DFT results

Crystal & Symmetry & System & Method & Remark & Result \\
\hline
Ba₃Al₂Si₂ & #71 & - & DFT (r2SCAN) & - & C_v(50 K) 67.2 J/(mol K); C_v(100 K) 117.6 J/(mol K); C_v(200 K) 154.0 J/(mol K); C_v(298 K) 164.5 J/(mol K); C_v(600 K) 172.2 J/(mol K); C_v(1000 K) 173.6 J/(mol K) \\
CoNi₃Cu₂ & #156 & - & PBEsol+DMFT & - & γ_el 54.018 mJ/(mol K²) \\
LaNi₂SbN(100) slab & #63 & 3.8 Å slab & PBEsol+DMFT & - & γ_el 10.695 mJ/(mol K²) \\
PrZn₃WN₅ & #4 & - & PET-OMat, harmonic, at constant volume, on a structure that the potential relaxed and DFT didn't & - & MLIP harmonic C_V(298 K) 198 J/(mol K) \\
NiPdGaF₆ & #15 & - & r2SCAN+U & - & C_v(50 K) 41.4 J/(mol K); C_v(100 K) 92.7 J/(mol K); C_v(200 K) 160.2 J/(mol K); C_v(298 K) 189.0 J/(mol K); C_v(600 K) 214.2 J/(mol K); C_v(1000 K) 220.5 J/(mol K) \\
Zr₃RhGa₃Ge₂ & #189 & - & DFT (r2SCAN) & - & energy above the convex hull 101 meV/atom; atomisation energy per atom 4.99 eV atom⁻¹; DOS at E_F 0.58 per eV per atom; bare electronic specific heat coefficient γ 12.24 mJ/(mol K²); crystallographic density D_x 7.83 g/cm³ \\
BaAu4Si2 & Cmmm & - & DFT (r2SCAN) & - & energy above the convex hull 83 meV/atom; atomisation energy per atom 3.97 eV atom⁻¹; DOS at E_F 0.38 per eV per atom; bare electronic specific heat coefficient γ 6.23 mJ/(mol K²); crystallographic density D_x 11.41 g/cm³; ΔE_f with SOC -0.390 eV atom⁻¹ \\
Ca₃Al₂Si₃ & #63 & - & DFT (r2SCAN) & - & energy above the convex hull 88 meV/atom; atomisation energy per atom 3.83 eV atom⁻¹; DOS at E_F 0.36 per eV per atom; bare electronic specific heat coefficient γ 6.80 mJ/(mol K²); crystallographic density D_x 2.36 g/cm³ \\
MgIn₃ & #123 & - & DFT (r2SCAN) & - & energy above the convex hull 30 meV/atom; atomisation energy per atom 2.28 eV atom⁻¹; DOS at E_F 0.43 per eV per atom; bare electronic specific heat coefficient γ 4.04 mJ/(mol K²); crystallographic density D_x 6.24 g/cm³ \\
Co2Ir6Ni & Fmmm & - & PBEsol+DMFT & - & γ_el 54.981 mJ/(mol K²) \\
NdIr4B4 & P42/n & - & DFT (r2SCAN) & 4f levels left out & energy above the convex hull 0.0 meV/atom; DOS at E_F 0.26 per eV per atom; bare electronic specific heat coefficient γ 5.40 mJ/(mol K²); crystallographic density D_x 13.63 g/cm³; ΔE_f with SOC -0.612 eV atom⁻¹ \\
CuPdTe₄ & #10 & - & DFT (r2SCAN) & - & energy above the convex hull 32 meV/atom; atomisation energy per atom 3.01 eV atom⁻¹; DOS at E_F 0.46 per eV per atom; bare electronic specific heat coefficient γ 6.48 mJ/(mol K²); crystallographic density D_x 7.66 g/cm³; ΔE_f with SOC -0.162 eV atom⁻¹ \\